First-principles data

According to r²SCAN, Zr6InBi [Amm2] has a Bi NQCC (absolute value) of 87.9 MHz and a highest NQR transition frequency for Bi of 14.0 MHz.